monoclinic gallium sesquioxide, Auᵢ by r2SCAN with HSE06 band edges (remark: further charges may be stable) => 300 K emission peak width (FWHM) for capture of a CBM electron by the +3 charge state 0.83 eV
zirconium trisulphide (space group P2₁/m), N_S, 2e site (0.63, 0.25, 0.83) by r2SCAN+rVV10 with HSE06 band edges => emission FWHM at 300 K for hole capture in charge state -1 0.40 eV
β-trisilicon tetranitride, Ga_Si by DD-RSH-CAM (remark: further charges may be stable) => 300 K emission peak width (FWHM) for capture of a CBM electron by the 0 charge state 0.72 eV
yttrium molybdate (space group P4̄2₁m), v_O, 8f site at (0.04, 0.81, 0.1) by r2SCAN with HSE06 band edges (remark: further charges may be stable) => emission FWHM at 300 K for hole capture in charge state +1 0.73 eV
Na₂HfSi₂O₇ (space group P1̄), v_O, 2i Wyckoff site with reduced coordinates (0.32, 0.78, 0.04) by r2SCAN with HSE06 band edges => 300 K emission peak width (FWHM) for capture of a CBM electron by the +1 charge state 0.86 eV
NaCa₂Si₃O₈(OH) (space group P1̄), v_Na by r2SCAN with HSE06 band edges (remark: further charges may be stable) => 300 K emission peak width (FWHM) for capture of a CBM electron by the 0 charge state 0.79 eV
Hf₃GeO₈ (space group I4̄2m), Geᵢ by r2SCAN with HSE06 band edges (remark: further charges may be stable) => emission FWHM at 300 K for hole capture in charge state -2 0.59 eV
Ca3Al2O6 (space group I4/mmm), interstitial O by r2SCAN with HSE06 band edges (remark: further charges may be stable) => 300 K emission peak width (FWHM) for capture of a CBM electron by the -1 charge state 0.73 eV
ScAl₃N₄ (space group Cm), v_N, at (0.3, 0, 0.29), Wyckoff 2a by r2SCAN with HSE06 band edges (remark: further charges may be stable) => 300 K emission peak width (FWHM) for capture of a CBM electron by the +2 charge state 0.55 eV
Y3ScO6 (space group R-3), N on O's site, site 18f at 0.03 0.21 0.4 by r2SCAN with HSE06 band edges => 300 K emission peak width (FWHM) for capture of a CBM electron by the 0 charge state 0.65 eV
BiScO₄ (space group Cmmm), Biᵢ by r2SCAN with HSE06 band edges => 300 K emission peak width (FWHM) for capture of a CBM electron by the +4 charge state 0.38 eV
calcium metagermanate perovskite (space group Pnma), N_O, on the 8d position, fractional coordinates 0.21, 0.54, 0.71 by r2SCAN with HSE06 band edges => emission FWHM at 300 K for hole capture in charge state -1 0.65 eV
Be₂TeSe (space group I4̄2d), Ni_Be by r2SCAN with HSE06 band edges => emission FWHM at 300 K for hole capture in charge state -1 0.25 eV
yttrium aluminium monoclinic (space group P2₁/c), Co_Y, 4e site (0.28, 0.09, 0.81) by r2SCAN with HSE06 band edges => 300 K emission peak width (FWHM) for capture of a CBM electron by the 0 charge state 0.73 eV
Li₅ReO₆ (space group C2/m), Hᵢ by r2SCAN with HSE06 band edges (remark: further charges may be stable) => emission FWHM at 300 K for hole capture in charge state 0 0.69 eV
calcium magnesium disilicate diopside, Al_Si by r2SCAN with HSE06 band edges => 300 K emission peak width (FWHM) for capture of a CBM electron by the 0 charge state 0.76 eV
lanthanum lutetium oxide (space group Pnma), Zr_La by r2SCAN with HSE06 band edges => emission FWHM at 300 K for hole capture in charge state 0 0.67 eV
Sr3Ga3SbSi2O14 (space group P321), N on O's site, site 6g at 0.09 0.22 0.77 by r2SCAN with HSE06 band edges => 300 K emission peak width (FWHM) for capture of a CBM electron by the 0 charge state 0.73 eV
Li₈Nb₂O₉ (space group P1̄), Mg_Li, 2i Wyckoff site with reduced coordinates (0.29, 0.63, 0.05) by r2SCAN with HSE06 band edges (remark: further charges may be stable) => emission FWHM at 300 K for hole capture in charge state 0 0.69 eV
cristobalite-type boron orthophosphate (space group I4̄), Be_B by r2SCAN with HSE06 band edges (remark: further charges may be stable) => 300 K emission peak width (FWHM) for capture of a CBM electron by the 0 charge state 0.97 eV
Rb₃Tl₂I₅ (space group C2/m), Te_I, Wyckoff site 2c, atomic coordinates 0, 0, 0.5 by r2SCAN+rVV10 with HSE06 band edges => 300 K emission peak width (FWHM) for capture of a CBM electron by the 0 charge state 0.38 eV
Sr₃AlSb₃ (space group Cmce), Si_Al by r2SCAN+rVV10 with HSE06 band edges => emission FWHM at 300 K for hole capture in charge state 0 0.23 eV
GaAl₃O₆ (space group R3̄), Mg_Ga by r2SCAN with HSE06 band edges (remark: further charges may be stable) => 300 K emission peak width (FWHM) for capture of a CBM electron by the 0 charge state 0.81 eV
NaPrO₂ (space group I4₁/amd), C_O by r2SCAN with HSE06 band edges (remark: further charges may be stable) => emission FWHM at 300 K for hole capture in charge state +3 0.59 eV
TbPO4 (space group I41/amd), Ca on Tb's site by r2SCAN with HSE06 band edges (remark: further charges may be stable) => 300 K emission peak width (FWHM) for capture of a CBM electron by the 0 charge state 0.78 eV
Ba2Ca(BO3)2 (space group C2/m), Ca on Ba's site by r2SCAN with HSE06 band edges => 300 K emission peak width (FWHM) for capture of a CBM electron by the +1 charge state 0.77 eV
La₆WO₁₂ (space group R3̄), v_O, 18f site at (0.04, 0.81, 0.4) by r2SCAN with HSE06 band edges (remark: further charges may be stable) => emission FWHM at 300 K for hole capture in charge state +1 0.51 eV
GeAt4O12 (space group P-1), interstitial H by r2SCAN with HSE06 band edges => emission FWHM at 300 K for hole capture in charge state 0 0.65 eV
Ti₃W(PO₄)₆ (space group R3), Cl_O, Wyckoff position 9b at (0.18, 0.72, 0.83) by r2SCAN with HSE06 band edges (remark: further charges may be stable) => emission FWHM at 300 K for hole capture in charge state 0 0.73 eV
layered monoclinic germanium disulphide, F_S, 4e site (0.22, 0.04, 0.38) by r2SCAN+rVV10 with HSE06 band edges (remark: further charges may be stable) => emission FWHM at 300 K for hole capture in charge state -1 0.47 eV
Rb₂PbO₃ (space group Pnma), Cr_Pb by r2SCAN with HSE06 band edges (remark: further charges may be stable) => emission FWHM at 300 K for hole capture in charge state 0 0.45 eV
V2O5 (space group Cmcm), N on O's site, site 8f at 0 0.25 0.57 by r2SCAN+rVV10 with HSE06 band edges => emission FWHM at 300 K for hole capture in charge state -1 0.58 eV